Computed values

Within PET-OMAD-S (machine-learned potential), Mg2 Pb2 S3 Se1 [R-3m, No. 166] is found to have a unit-cell volume (hexagonal axes) of 527.6 Å³ and a number of atoms in the cell of 24.